| crystal | symmetry | functional | result |
|---|---|---|---|
| LaRhB$_2$O$_6$ | R$\bar{3}$, #148 | r²SCAN | vibrational free energy at 50 K 96 meV per atom; vibrational free energy at 100 K 94 meV per atom; vibrational free energy at 200 K 86 meV per atom; vibrational free energy at 298 K 72 meV per atom; vibrational free energy at 600 K -1 meV per atom; vibrational free energy at 1000 K -150 meV per atom |
| Al$_9$MoNb$_2$ | Fmmm, #69 | HSE06 | calculated VBM–CBM gap 0.00 eV |